DFT results

- Ir6SiGe (space group I-42m), +0.75% uniaxial strain along [001]: HSE06 (remark: without LO-TO splitting) highest phonon wavenumber at q = 0 (without LO–TO splitting) 410 cm-1